1. AlKCs$_2$H$_6$ (space group Fm-3m, no. 225): r²SCAN+SOC energy separation of the spin-split valence bands 0.00 meV, spin-splitting parameter α of the valence band 0.00 eV Å, conduction band spin-splitting energy 0.00 meV, CB spin-splitting coefficient α 0.00 eV Å
2. AuCuRb$_2$O$_4$ (space group Amm2, no. 38): HSE06 (remark: doubtful: two programs disagree under PBEsol) calculated bandgap 2.4 eV
3. Ni$_4$ZrHf$_2$As$_4$ (space group Pm, no. 6): r²SCAN product of resistivity and electron mean free path along the least favourable axis 164 ×10⁻¹⁶ Ω m²
4. NiCaSi$_2$ (space group P6$_3$/mmc, no. 194), [0001] axis strained by +2%, remaining dimensions unchanged: PBEsol calculated bandgap 0.0 eV
5. PtCa$_2$Ge$_3$ (space group Fmmm, no. 69): r²SCAN product of resistivity and electron mean free path along the least favourable axis 42.7 ×10⁻¹⁶ Ω m²
6. CdCa$_2$O$_3$ (space group C2/c, no. 15): SevenNet-l3i5 (machine-learned potential) aggregate shear-wave velocity V$_S$ 3.455 km s⁻¹, Θ$_D$ (elastic) 475.7 K
7. BiNiAs (space group Pmn2$_1$, no. 31): HSE06 calculated bandgap 0.0 eV
8. Ga$_3$Zr$_5$(101) slab (space group I4/mcm, no. 140), 11.9 Å thin film: LDA (remark: doubtful: it includes the strain energy of another functional's geometry) E$_{surf}$ 1.9 J m⁻²
9. silver tetrafluoroaurate (space group I4/mcm, no. 140), O dopant on a F site, at the chemical potential limit most favorable to the defect: r²SCAN with HSE06 band edges formation energy at the VBM for charge state -1 3.41 eV
10. EuAm3V4O16 (space group P-4m2): r²SCAN Eu local moment 6.19 μ_B
11. Mo$_3$Ni$_2$O$_8$ (space group P6$_3$mc, no. 186): derived from displacements and Berry phases for the dielectric response (r²SCAN+U) average frequency of the IR-active modes 371 cm-1
12. ZrCa$_2$Se$_4$ (space group Pbam, no. 55): r²SCAN+rVV10 shifted to the HSE06 gap zero-frequency electronic refractive index 2.67, electronic part of the relative permittivity (ε$_{el}$) 7.15, refractive index at a wavelength of 589 nm 3.19, birefringence in the long-wavelength limit 0.135, birefringence at a wavelength of 589 nm 0.695, optical absorption edge at 1 μm⁻¹ (direct transitions only) 1.96 eV
13. Zn$_2$CoY$_8$ (space group Cm, no. 8): r²SCAN hull distance 112 meV/atom, crystal binding energy relative to isolated atoms 3.75 eV per atom, density 4.96 g/cm^3
14. UBrCl$_2$ (space group Cmcm, no. 63): r²SCAN+rVV10 hull distance 9 meV/atom, crystal binding energy relative to isolated atoms 4.68 eV per atom, density 6.31 g/cm^3, energy of formation including the spin-orbit interaction -2.108 eV per atom [measured: UBrCl2 (phase not stated): formation enthalpy = -812.1 kJ/mol (single crystal, 298.15 K, solution calorimetry)]
15. Nb$_3$TaAs$_2$P$_2$ (space group Cm, no. 8), biaxial ε$_∥$ = -2.4%, (001) plane: r²SCAN lattice constant a 11.79 Å, b-axis length 3.306 Å, c lattice constant 6.936 Å, density 8.571 g/cm^3, mean nearest-neighbour distance 2.530 Å, shortest Nb–neighbor distance in the first coordination shell 2.501 Å
16. V$_2$NiS$_4$ (space group C2/m, no. 12): r²SCAN density 4.26 g/cm^3, energy above the convex hull of competing phases 10 meV/atom, crystal binding energy relative to isolated atoms 4.71 eV per atom, DOS at E$_F$ 0.22 per eV per atom
17. Pt$_2$Ge$_3$ (space group Pnma, no. 62), hole carriers: r²SCAN+SOC (remark: The undoped crystal's own electrons and holes change the coefficient by 10 μV/K or more up to 10²¹ per cm³ at 300 K, up to 10²¹ at 600 K and up to 10²¹ at 900 K, and the second set's often at heavier doping and lower temperature too. Those values, of which some even have their sign reversed, hang on the overlap, and on giving electrons and holes the same relaxation time) 600 K Seebeck coefficient when doped to 1e+18 carriers per cubic centimeter -5 μV/K, 600 K Seebeck coefficient when doped to 1e+19 carriers per cubic centimeter -5 μV/K, 600 K Seebeck coefficient when doped to 1e+20 carriers per cubic centimeter -5 μV/K, 600 K Seebeck coefficient when doped to 1e+21 carriers per cubic centimeter -3 μV/K
18. C6H12N6O10Zn (space group P-1): r²SCAN+rVV10 and r²SCAN frequency ω of the strongest infrared-active mode 3386 cm-1, intensity of the strongest infrared line 3236 km/mol, combined IR intensity of all vibrational modes 16204 km/mol, highest polar LO phonon frequency 3649 cm-1
19. N$_2$H$_8$S$_2$O$_5$ (space group Pnma, no. 62): HSE06 calculated bandgap 5.0 eV
20. PbMoY (space group P4/nmm, no. 129), lattice fixed to that of YMoGe: LDA calculated bandgap 0.0 eV
21. Co$_3$La$_2$SrO$_9$ (space group C2/c, no. 15): r²SCAN+U K/μ 2.39, longitudinal acoustic velocity 6.13 km s⁻¹, transverse sound velocity 3.18 km s⁻¹, average sound speed v$_{avg}$ 3.55 km s⁻¹, θ$_D$ 466 K, κ$_{min}$ 1.3 W m⁻¹ K⁻¹
22. ZnCuTiZr (space group Pma2, no. 28): r²SCAN Zr local moment 0.19 μ_B, Ti local moment 0.54 μ_B, Cu local moment 0.07 μ_B
23. Al4BAs5 (space group I-4m2): HSE06 calculated minimum direct band gap 1.654 eV, hole effective mass (harmonic mean over directions) 0.269 m0
24. PtCaSr$_3$O$_6$ (space group R-3c, no. 167), temp. 600 K: r²SCAN κ$_L$,a 2.5 W m⁻¹ K⁻¹, κ$_{ph}$ ∥ b 2.5 W m⁻¹ K⁻¹, c-axis lattice thermal conductivity 3.5 W m⁻¹ K⁻¹